With r2SCAN with HSE06 band edges, we obtain for Zr on AlSb(001) (remark: this method failed a lab check: a barrier's change between two contacts on one III–V crystal; this method failed a lab check: a barrier's change between two nitrides or other such compounds on Si or Ge) an n-type SBH of 0.810 eV and a p-type SBH of 0.761 eV.
Calculations on CuPd(110) bonded to Sr-terminated orthorhombic perovskite-type SrHfO3(101) with r2SCAN+rVV10 with HSE06 band edges yield an n-type SBH of 3.22 eV.